Calculated properties

We ran Boltzmann equation in PET-MAD, on a structure that the potential relaxed and DFT didn't on RbNa3Br4 (space group R-3m) (temperature: 250) and found that its MLIP-BTE fraction of phonon thermal conductivity arising from intermode tunneling at 250 K is 11 %, its four-phonon scattering rate normalized to the total rate for heat-carrying phonons at 250 K (BTE with MLP force constants) is 16 % and its phonon mean-free-path at a normalised accumulated thermal conductivity of 0.5 at 250 K (Peierls–Boltzmann equation, ML interatomic potential) is 8.0 nm.